Simulation summary

Ca2TiSe4 (Cm) was studied in DFT (r2SCAN), where its unit cell volume equals 3609 Å³ and its number of formula units Z equals 20.

W3MoS8 (P-6m2) was studied in PBE+D3(BJ), where its conventional cell volume equals 208.5 Å³ and its number of atoms in the cell equals 12.

Within SevenNet-0 (machine-learned potential), trigonal Te (remark: doubtful: it relaxed to a cell whose proportions differ from the given one's by over 8%) is found to have a cell volume (3 atoms) of 99.40 Å³ and a volume per atom of 33.13 Å³.

Within PET-MAD-S 1.6 (machine-learned potential), TaNbP₂ (Cm) is found to have a conventional cell volume of 253.6 Å³ and a number of atoms in the cell of 16.

Within PET-OMAD-S (machine-learned potential), InGaAlP₃ (Imm2) is found to have a conventional cell volume of 262.7 Å³, a number of atoms in the cell of 12 and a volume per atom of 21.89 Å³.

Within DFT (r2SCAN), CaPd₃Be (Pm3̄m) is found to have a cell volume V (5 atoms) of 80.70 Å³.

Within HISS, In₂Ga₄AlAsSb₆ (Cm) is found to have a cell volume (28 atoms) of 814.1 Å³.

Within PET-OMat-S (machine-learned potential), Co₂Ta₅NbS₁₂ (P321) is found to have a unit-cell volume (20 atoms) of 338.4 Å³.

TiMoB3 (Cmcm) was studied in DFT-PBEsol, where its unit-cell volume (Z = 4) equals 184.0 Å³.

VCu (Cmmm) was studied in DFT (LDA), where its unit cell volume equals 95.45 Å³ and its number of atoms in the cell equals 8.

RbLiBr₂ (P4/nmm) was studied in BEEF-vdW, where its volume of the unit cell (8 atoms) equals 260.8 Å³.

Within DFT (r2SCAN), MnFeCoSi (P4₂/mmc) is found to have a cell volume of 86.16 Å³, a number of atoms in the cell of 8 and a volume per atom of 10.77 Å³.

MoCu (P4/mmm) was studied in DFT-PBEsol, where its unit-cell volume (2 atoms) equals 26.66 Å³ and its volume per atom equals 13.33 Å³.

YMn₂Al₂ (Imma) was studied in DFT-PBE, where its unit cell volume (20 atoms) equals 332.4 Å³ and its volume per atom equals 16.62 Å³.

Cs₅KTi₂O₇ (P1̄) was studied in DFT (r2SCAN), where its cell volume V (30 atoms) equals 698.4 Å³ and its volume per atom equals 23.28 Å³.

CaCo₃O₆ (P6̄) was studied in r2SCAN+U, where its volume of the conventional unit cell equals 185.6 Å³ and its number of atoms in the cell equals 20.